First-principles data

## CaYPt4In2 [P-6m2, No. 187]
r2SCAN results
real part of the relative permittivity at 633 nm: -3.7
imaginary part of the dielectric function at 633 nm: 12

## InAlS3 [Cmc21, No. 36]
LDA results
calculated energy gap: 1.88 eV

## La2HfIn9 [P4/mmm, No. 123], neutral point defect V_{In}, 1c site (0.5, 0.5, 0), under In-rich conditions
r2SCAN results
unrelaxed E_form: 0.94 eV

## Na3AgCu4O8 [P2/m, No. 10]
r²SCAN+U results
Γ_4ph/Γ_total of heat-carrying phonons at room temperature (r2SCAN+U, BTE): 10.0 %

## LaMgPdGe2 [I-4m2, No. 119]
r2SCAN results
DOS(EF): 0.27 per eV per atom

## Ba3Ta2N5F2 [I4/mmm, No. 139]
r2SCAN results
lightness (L*): 58
CIE 1976 a* coordinate: -6
CIELAB b* (+ yellow, − blue): 1
chroma (C*ab): 6

## In4SiS4 [Cc, No. 9]
r²SCAN+rVV10 and r²SCAN results
Fröhlich α (electrons): 1.63
electron polaron binding energy: 30 meV
electron effective mass including polaronic renormalisation: 1.1 m_e
hole Fröhlich parameter αh: 1.60
polaron binding energy Ep (holes): 29 meV
hole polaron effective mass: 0.97 m_e

## Hg4TeS3 [I-42m], carriers: holes, per-atom: 0.1
r2SCAN results
superconducting Tc at 0.1 holes/atom (r2SCAN): 0.0 K
superconducting Tc from an anisotropic r2SCAN calculation at a hole concentration of 0.1 per atom: 0.0 K
EPC constant λ at a p-type doping level of 0.1 holes/atom (r2SCAN): 0.27
Allen–Dynes log-average phonon frequency (0.1 holes/atom, r2SCAN): 5.6 meV

## Y3BiO7 [P-1, No. 2], point defect Mg_{Y}, atomic position 2i: 0.46, 0.99, 0.25
HSE06 results
(1+/1-) level relative to the valence band maximum: 0.95 eV
(1+/1-) level's depth below the conduction band minimum: 2.10 eV

## amorphous Si0.52La0.43Ti0.05OxNy (N/(N+O) = 0.38)
HSE06 results
remark: a learned potential made the glass
calculated band gap including tail states: 3.933 eV

## Ni(BF4)F [Pnma, No. 62], (001) face
r²SCAN+U+rVV10 results
E_vac − E_VBM: 9.28 eV

## Zr2BSe [R-3m, No. 166]
r2SCAN results
plasma energy: 4.43 eV
Fermi velocity vF (rms): 6.44 ×10⁵ m/s
resistivity–mean free path product (ρλ): 16.1 ×10⁻¹⁶ Ω m²
minimum plasma frequency: 1.81 eV
maximum plasma energy ħω_p: 5.28 eV
resistivity–mean free path product along the best axis: 11.4 ×10⁻¹⁶ Ω m²

## La3CuZn2 [P4/mmm, No. 123]
r2SCAN results
lightness (L*): 82
CIE 1976 a* coordinate: -3
CIELAB b* (+ yellow, − blue): 0.00
chroma (C*ab): 3

## La5RuGa2 [Pbam, No. 55]
r2SCAN results
Ga quadrupolar coupling constant CQ (absolute value): 9.14 MHz
position of the highest-frequency peak in the gallium NQR spectrum: 5.27 MHz

## VFe14Al [Cmmm, No. 65]
r2SCAN results
dNN(Fe–Fe): 2.45 Å
first-neighbor distance r(Fe–Al): 2.49 Å
first-neighbor distance r(V–Fe): 2.49 Å

## La3YO8 [Cm, No. 8]
HSE06 results
frequency of the lowest Γ-point optical mode (negative values denote imaginary frequencies): 106.0 cm⁻¹

## Ba2MnAlS5 [Cmc21, No. 36]
r²SCAN+rVV10 results
magnetic moment: 0.00 Bohr magnetons per atom

## W2NiPt8 [C2/m]
r2SCAN results
spontaneous magnetization: 0.070 T
spin polarization at EF: -13 %

## Ca2Pd3Ga4Si [P-4m2]
r2SCAN results
electric field gradient Vzz at Ca: 1.65 ×10²¹ V/m²
asymmetry parameter of the electric field gradient at Ca: 0.30
Ca quadrupolar coupling constant CQ (absolute value): 1.63 MHz
position of the highest-frequency peak in the calcium NQR spectrum: 0.347 MHz
electric field gradient Vzz at Si: -2.56 ×10²¹ V/m²
asymmetry parameter of the electric field gradient at Si: 0.00

## TiVO4 [P21/m, No. 11], (010) face, 9.2-Å-thick slab
HISS results
E_vac − E_VBM: 7.68 eV

## beta-Ga2O3 [C2/m], Be on Ga's site next to Be on Ga's site
PBE0 results
remark: the host may rearrange around Be_Ga–Be_Ga(+1)
pair binding energy (positive if bound) for (Be_{Ga}-Be_{Ga})^• formed from Be_{Ga}^× + Be_{Ga}^•: 0.39 eV

## ordered Sr2Sb0.5As0.5 [P4/mmm, No. 123]
PBEsol results
ab-plane ρ × λ: 28.67 10⁻¹⁶ Ω m²
ρλ along the c-axis: 27.86 10⁻¹⁶ Ω m²
νH: 0.278
polycrystalline longitudinal elastic wave velocity vl: 3.625 km/s
S-wave velocity of the polycrystalline material: 2.010 km/s
Debye temperature (elastic): 202.3 K

## Y4ZnTe3 [Cmmm, No. 65]
r²SCAN+rVV10 results
ρλ along the worst axis: 46.1 ×10⁻¹⁶ Ω m²

## Ni6SiSe2 [I4mm, No. 107]
HSE06 results
calculated energy gap: 0.00 eV

## Ba2HfTiN4 [P4mm, No. 99], absolute temperature 300 K
r2SCAN results
third-order anharmonic force in classically sampled thermal configurations as a percent of the harmonic force: 14
percent of heat-carrying phonon scattering due to four-phonon processes: 8
coherences' conductivity κC as a percentage of total lattice thermal conductivity: 3

## Ni3AgSb2Bi [Cm, No. 8]
PBEsol results
cell volume per atom: 17.7 Å^3/atom

## Fe2Pd3Pt4 [C2/m, No. 12]
r²SCAN with spin–orbit coupling results
magnetocrystalline anisotropy constant: 2.50 MJ/m³
magnetic anisotropy energy (MAE): 1.0 meV per magnetic atom
μ₀H_a: 7.9 T
magnetic hardness parameter κ: 2.23
theoretical limit of the magnetic energy product (BH)_max: 126 kJ/m³
net spin magnetization: 0.80 T

## ordered ZnSe0.5Te0.5 [P-4m2, No. 115]
PBEsol+D3 results
relative energy vs. the P3m1 polymorph: -9.16 meV atom⁻¹

## H-terminated diamond(111) covered by VIr
r²SCAN with HSE06 band edges results
remark: this method failed its lab check
electron barrier height: 4.42 eV
hole barrier height: 0.88 eV

## LaCo2As2 [I4/mmm]
r2SCAN results
unscreened intraband plasma energy: 3.98 eV
minimum principal-axis bare plasma energy ħω_p,min: 3.69 eV
lowest plasmon excitation energy: 16.59 eV
solar absorptance αs (opaque): 49 %
luminous transmittance T_lum for a 10 nm thin film: 33 %
hyperbolic window width: 0.00 eV

## K2AgCu2Cl6 [C2/m, No. 12]
r²SCAN+rVV10 results
calculated energy gap: 0.00 eV

## La4Pd2N [C2/m, No. 12]
r2SCAN results
ρλ along the worst axis: 43.7 ×10⁻¹⁶ Ω m²